According to PBE0, Ga on Al's site next to a vacancy of O in alpha-Al2O3 (R-3c) (remark: some electrons of Ga_Al(-2) may be the host's own) has an Eb (Ga_{Al}′′ + V_{O}^{×} ⇌ (Ga_{Al}–V_{O})′′, > 0 is attractive) of 1.79 eV. According to PBE0, the complex formed by an oxygen interstitial and germanium at the yttrium position in bixbyite Y2O3 has an Eb (Ge_{Y}^{•} + O_{i}^{•} ⇌ (Ge_{Y}–O_{i})^{••}, > 0 is attractive) of 0.38 eV, an Eb (Ge_{Y}^{•} + O_{i}^{×} ⇌ (Ge_{Y}–O_{i})^{•}, > 0 is attractive) of 0.50 eV and an Eb (Ge_{Y}′ + O_{i}′′ ⇌ (Ge_{Y}–O_{i})′′′, > 0 is attractive) of -0.20 eV. At the r2SCAN level, Si on La's site next to interstitial O in hexagonal La2O3 (P-3m1) (remark: the host may rearrange around Si_La–O_i(-3)) shows an Eb (Si_{La}′ + O_{i}′′ ⇌ (Si_{La}–O_{i})′′′, > 0 is attractive) of 0.39 eV. According to HSE06, the complex formed by zinc at the gallium position and carbon at the arsenic position in GaAs has an Eb (C_{As}′ + Zn_{Ga}′ ⇌ (C_{As}–Zn_{Ga})′′, > 0 is attractive) of -0.39 eV. At the r2SCAN level, N on Se's site next to Nb on W's site in 2H-WSe2 (P63/mmc) shows an Eb (N_{Se}^{×} + Nb_{W}′ ⇌ (N_{Se}–Nb_{W})′, > 0 is attractive) of -0.03 eV and an Eb (N_{Se}′ + Nb_{W}′ ⇌ (N_{Se}–Nb_{W})′′, > 0 is attractive) of -0.48 eV. At the HSE06 level, the complex formed by magnesium at the indium position and carbon at the oxygen position in bixbyite In2O3 (Ia-3, no. 206) (remark: C_O–Mg_In(+5) may not be converged; C_O(+6) may not be converged) shows an Eb (EF at midgap, > 0 is attractive) of 3.41 eV. At the HSE06 level, the complex formed by germanium at the silicon position and fluorine at the carbon position in 4H-SiC (P63mc, no. 186) shows an Eb (F_{C}^{•••} + Ge_{Si}^{×} ⇌ (F_{C}–Ge_{Si})^{•••}, > 0 is attractive) of 0.17 eV, an Eb (F_{C}^{•} + Ge_{Si}^{×} ⇌ (F_{C}–Ge_{Si})^{•}, > 0 is attractive) of 0.55 eV, an Eb (F_{C}^{×} + Ge_{Si}^{×} ⇌ (F_{C}–Ge_{Si})^{×}, > 0 is attractive) of 0.54 eV and an Eb (F_{C}′ + Ge_{Si}^{×} ⇌ (F_{C}–Ge_{Si})′, > 0 is attractive) of 0.58 eV. At the HSE06 level, Li on Zn's site next to a vacancy of Zn in wurtzite ZnO (P63mc) (remark: Li_Zn probably holds its hole too weakly here) shows an Eb (Li_{Zn}′ + V_{Zn}′ ⇌ (Li_{Zn}–V_{Zn})′′, > 0 is attractive) of 0.01 eV and an Eb (Li_{Zn}′ + V_{Zn}′′ ⇌ (Li_{Zn}–V_{Zn})′′′, > 0 is attractive) of -0.91 eV. According to HSE06, the complex formed by hafnium at the silicon position and germanium at the silicon position in α-quartz SiO2 (P3221, no. 154) has an Eb (EF at the VBM, > 0 is attractive) of -0.06 eV, an Eb (EF at midgap, > 0 is attractive) of -0.06 eV and an Eb (neutral defects, > 0 is attractive) of -0.06 eV. At the PBE0 level, the complex formed by scandium at the zirconium position and calcium at the zirconium position in monoclinic ZrO2 (P21/c, no. 14) (remark: the host may rearrange around Ca_Zr–Sc_Zr(-1); the host may rearrange around Ca_Zr(0)) shows an Eb (Ca_{Zr}^{×} + Sc_{Zr}′ ⇌ (Ca_{Zr}–Sc_{Zr})′, > 0 is attractive) of 0.44 eV. At the r2SCAN level, P on Si's site next to interstitial O in zinc-blende SiGe (F-43m) (an ordered alloy) (remark: P_Si–O_i(+1) can rearrange into a lower defect; P_Si(+1) can rearrange into a lower defect) shows an Eb (P_{Si}^{•} + O_{i}^{×} ⇌ (P_{Si}–O_{i})^{•}, > 0 is attractive) of 0.16 eV. According to HSE06, the complex formed by tantalum at the hafnium position and magnesium at the hafnium position in o-HfO2 (Pca21, no. 29) (remark: some electrons of Mg_Hf–Ta_Hf(-7) may be the host's own; Mg_Hf–Ta_Hf(-7) may not be converged; some electrons of Ta_Hf(-5) may be the host's own; Ta_Hf(-5) may not be converged) has an Eb (Mg_{Hf}′′ + Ta_{Hf}′′′′′ ⇌ (Mg_{Hf}–Ta_{Hf})′′′′′′′, > 0 is attractive) of -1.38 eV. At the HSE06 level, the complex formed by substitutional gallium and substitutional aluminum in Ge shows an Eb (EF at midgap, > 0 is attractive) of -0.63 eV and an Eb (EF at the CBM, > 0 is attractive) of -0.63 eV. At the HSE06 level, the complex formed by sulfur at the nitrogen position and indium at the gallium position in GaN shows an Eb (In_{Ga}^{×} + S_{N}^{•} ⇌ (In_{Ga}–S_{N})^{•}, > 0 is attractive) of -0.21 eV. According to PBE0, the complex formed by a vacancy on the oxygen sublattice and a vacancy on the magnesium sublattice in MgO has an Eb (V_{Mg}′ + V_{O}^{••} ⇌ (V_{Mg}–V_{O})^{•}, > 0 is attractive) of 2.01 eV, an Eb (V_{Mg}′′ + V_{O}^{••} ⇌ (V_{Mg}–V_{O})^{×}, > 0 is attractive) of 2.61 eV, an Eb (V_{Mg}′′ + V_{O}^{•} ⇌ (V_{Mg}–V_{O})′, > 0 is attractive) of 1.36 eV and an Eb (V_{Mg}′′ + V_{O}^{×} ⇌ (V_{Mg}–V_{O})′′, > 0 is attractive) of 0.12 eV. At the r2SCAN level, Cl on O's site next to N on O's site in Cu2O (Pn-3m) (remark: Cl_O–N_O can rearrange into a lower defect) shows an Eb (Cl_{O}^{•} + N_{O}′ ⇌ (Cl_{O}–N_{O})^{×}, > 0 is attractive) of 1.06 eV.